DFT results

NdSc3Zr4O14 in R-3m, #166 by r2SCAN meta-GGA → elastic shear modulus 88 GPa, Young's modulus (Y) 226 GPa
(210) VCoP surface in Pnma, #62, P termination above V by r2SCAN meta-GGA → surface relaxation Δz of the outer P atoms (relative to the slab center, outward positive) 0.02 Å
La2NiAs in Cmcm, #63 by r2SCAN+rVV10 → number of electrons in occupied 4s states per As atom 1.4, As 4s-band center vs. E_F (occupied states) -10.28 eV, number of electrons in occupied 4p states per As atom 3.7, As 4p-band center vs. E_F (occupied states) -2.39 eV
Eu3HgO in Pm-3m, (110) surface by r2SCAN+rVV10 → WF 2.6 eV
Cu3PdBr8 in C2/m, #12 by r2SCAN+rVV10 → net spin moment 0.0 μ_B/atom
V2CoIrGe2 in Pm by r2SCAN meta-GGA → m_e* 0.50 m0
(11-1) NiSb2F12 surface in P-1, #2, 2 F termination above 4 F, from the bulk band edges by r2SCAN+U+rVV10 → CBM depth below vacuum 5.6 eV
Zr2ZnIn3 in I-4m2, #119 by r2SCAN+rVV10 → ΔE_f -0.4 eV atom⁻¹
Ca2Ga2O5 in Ima2, #46, wavelength: 248, thickness: 2000, diameter: 80, bias: 5, gap: HSE06, bands: semilocal by a photodiode's simulation (drift-diffusion, with HSE06's gap and AMSET on r2SCAN's bands) → photodiode 3 dB bandwidth 6.34 GHz, quantum efficiency η at λ = 248 nm 100 %, efficiency-bandwidth product 6.33 GHz, saturation current density J_sat 725.8 A/cm²
TaV3C2N2 in P3m1, #156 by MS0 → DOS within ~0.2 eV of E_F 0.684 states/eV per atom
Te3Se4 in C2/m, #12, electron transport by r2SCAN + spin-orbit coupling (remark: The undoped crystal's own electrons and holes change the coefficient by 10 μV/K or more up to 10²¹ per cm³ at 300 K, up to 10²¹ at 600 K and up to 10²¹ at 900 K, and the second set's often at heavier doping and lower temperature too. Those values, of which some even have their sign reversed, hang on the overlap, and on giving electrons and holes the same relaxation time. r2SCAN can close a real gap. HSE06 gives these bands no gap) → absolute Seebeck coefficient S(T = 900 K) at doping level N = 1e+18 cm⁻³ 10 μV/K, absolute Seebeck coefficient S(T = 900 K) at doping level N = 1e+19 cm⁻³ 10 μV/K, absolute Seebeck coefficient S(T = 900 K) at doping level N = 1e+20 cm⁻³ 10 μV/K, absolute Seebeck coefficient S(T = 900 K) at doping level N = 1e+21 cm⁻³ 19 μV/K
Heusler Pd2ZrIn by revTPSS → mean atomic volume 17 Å³ per atom
PbCd2Se2Te in P3m1, #156 by SCAN+rVV10 → mean atomic volume 26 Å³ per atom
ThO2(111) contacted by Bi(0001) by r2SCAN+rVV10 with HSE06 band edges (remark: this method failed a lab check: a barrier's change between two metals on one substrate) → Schottky barrier Φ_n 3.04 eV, Schottky barrier Φ_p 2.99 eV
C7H13NO2 in P-1 by r2SCAN+rVV10 → C24 -3.0 GPa, C25 -0.1 GPa, C26 -6.0 GPa, C34 -5.0 GPa, C35 -3.4 GPa, C36 -2.4 GPa
Al2TeSe4 in I4/m, #87, -3% [110] uniaxial strain by G0W0+BSE → 589 nm refractive index with excitonic contributions included 3.135